First-principles data

* SrPdH3 (space group Pm-3m): GGA-PBEsol electrical resistivity of a square nanowire 8 nm wide at 300 K 9.1 μΩ-cm
* MgCd2Se3 (space group I-4m2, no. 119): PET-OMat-S (machine-learned potential) direction-averaged lattice contribution to the thermal conductivity at 300 K 6.176 W/mK, phonon thermal conductivity κ_ph in the plane normal to c at 300 K 6.731 W/mK, average lattice thermal conductivity of the isotopically pure crystal at 300 K 6.317 W/mK
* MgAl2Te4 (space group R-3m, no. 166): r²SCAN+rVV10 with independent particles and r²SCAN+rVV10's gap, where absorption reaches 1 per μm (remark: by direct transitions alone, 0.92 eV above the indirect gap) optical absorption edge taken at α = 1 μm⁻¹ 2.01 eV
* InAsO4 (space group Cmcm, no. 63): r²SCANh ΔH_f -1.60 eV per atom; vs measured: InAsO4 (phase not stated): formation enthalpy = -233.8 kcal/mol, or -1.69 eV/atom (298 K)
* zinc-blende CdTe (space group F-43m): HSE06@PBE calculated E_gap 1.47 eV; vs measured: band gap = 1.44 eV (298 K)
* Ruddlesden-Popper Ba2ZrS4: r²SCAN calculated lowest direct bandgap 1.08 eV
* CuAl2O4 spinel: PBE+U (remark: doubtful: the average over energy may be far from the value at the Fermi level itself, and can even change the other way) DOS within ~0.4 eV of E_F 0.400 states/eV per atom, spin polarisation near the Fermi level -95.54 %
* VOF (space group Pmn2_1, no. 31): r²SCAN+U ΔH_f -2.85 eV per atom
* CsNaSn2Se5 (space group Cc): GGA-PBEsol net magnetization 0.00 μB/atom
* Zn2SSe (space group P3m1), +1% biaxial strain in the (0001) plane: HSE calculated E_gap 2.53 eV
* ZrTi2B6 (space group R-3m, no. 166): GGA-PBE v_t (polycrystal) 6.914 km s⁻¹, Debye temperature (elastic) 1077 K
* wurtzite MgS (space group P6_3mc, no. 186): GGA-PBEsol calculated smallest direct gap 3.314 eV